Computed values

formula & symmetry & theory & result \\
\hline
RhSc3Y & #59 & DFT-r2SCAN & energy above hull 105 meV/atom; cohesive energy 4.67 eV/atom; states at Fermi level 0.98 per eV per atom; unenhanced Sommerfeld coefficient 11.60 mJ/(mol K²); density 4.62 g/cm³ \\
CaScAu4 & P4/mmm & DFT-r2SCAN & energy above hull 68 meV/atom; cohesive energy 4.05 eV/atom; states at Fermi level 0.45 per eV per atom; unenhanced Sommerfeld coefficient 6.36 mJ/(mol K²); density 12.27 g/cm³; formation energy with spin-orbit coupling -0.751 eV/atom \\